Calculated properties

According to r2SCAN+rVV10 with HSE06 band edges, the PbTiO$_3$(100) (Pm$\bar{3}$m)/PbS(100) (Fm$\bar{3}$m) heterojunction has a valence band step from the substrate to the film of -1.68 eV.
According to r2SCAN+rVV10 with HSE06 band edges, Imm2 SrSi6N8(100) on P42/mnm TiO2(100) has a valence band step from the substrate to the film of 1.24 eV and a conduction band step from the substrate to the film of 2.30 eV.
According to r2SCAN+rVV10 with HSE06 band edges, the InPO$_4$(011) (Cmcm)/MgSe(100) (Fm$\bar{3}$m) heterojunction has a valence band step from the substrate to the film of -2.21 eV and a conduction band step from the substrate to the film of -0.214 eV.
According to r2SCAN+rVV10 with HSE06 band edges, the Ge$_2$Sb$_2$Te$_5$(0001) (P$\bar{3}$m1)/DyCl$_3$(010) (Cmcm) heterojunction (remark: 4f levels left out) has a valence band step from the substrate to the film of 3.67 eV and a conduction band step from the substrate to the film of -0.78 eV.
According to r2SCAN+rVV10 with HSE06 band edges, Cmcm Sr3Sn2O7(100) on F-43m ZnSe(110), fit 2 has a valence band step from the substrate to the film of -1.66 eV and a conduction band step from the substrate to the film of 0.128 eV.
At the r2SCAN+rVV10 with HSE06 band edges level, the CsAuCl$_3$(100) (I4/mmm)/GeTe(11$\bar{2}$0) (R3m) heterojunction, lattice match 2 shows a valence band step from the substrate to the film of -0.870 eV and a conduction band step from the substrate to the film of -0.736 eV.
According to r2SCAN+rVV10 with HSE06 band edges, the BaTiF$_6$(10$\bar{1}$0) (R$\bar{3}$m)/Y$_3$TaO$_7$(010) (C222$_1$) heterojunction has a valence band step from the substrate to the film of -3.88 eV and a conduction band step from the substrate to the film of -2.31 eV.
At the r2SCAN+rVV10 with HSE06 band edges level, the BiInO$_3$(010) (Pna2$_1$)/Zn$_2$SnO$_4$(010) (Imma) [spinel (110)] heterojunction shows a valence band step from the substrate to the film of -0.0912 eV and a conduction band step from the substrate to the film of 0.932 eV.
According to r2SCAN+rVV10, the MgSiAs$_2$(001) (I$\bar{4}$2d)/ZnSe(100) (F$\bar{4}$3m) heterojunction, lattice match 2 (remark: not checked against measurements) has a valence band step from the substrate to the film of 0.29 eV and a conduction band step from the substrate to the film of -0.04 eV.
According to r2SCAN+rVV10 with HSE06 band edges, the MoO$_3$(100) (Pnma)/CuAlSe$_2$(110) (I$\bar{4}$2d) heterojunction has a valence band step from the substrate to the film of -2.45 eV and a conduction band step from the substrate to the film of -1.55 eV.
According to r2SCAN+rVV10 with HSE06 band edges, the LaOF(001) (P4/nmm)/SrTiO$_3$(110) (Pm$\bar{3}$m) heterojunction, lattice match 4 has a valence band step from the substrate to the film of -0.265 eV and a conduction band step from the substrate to the film of 2.79 eV.
According to r2SCAN+rVV10 with HSE06 band edges, the ZnSe(110) (F$\bar{4}$3m)/AlP(110) (F$\bar{4}$3m) heterojunction has a valence band step from the substrate to the film of 0.03 eV and a conduction band step from the substrate to the film of 0.11 eV.